Computed values

Within r²SCAN + spin-orbit coupling, TaFe4 (I4/m, tetragonal) is found to have a MAE per unit volume of 4.96 MJ/m³, a MCA energy of 0.49 meV per magnetic atom, an anisotropy field of 8.0 T, a dimensionless magnetic hardness (κ) of 1.61, an upper bound on (BH)_max of 480 kJ/m³ and a spin magnetisation of 1.55 T.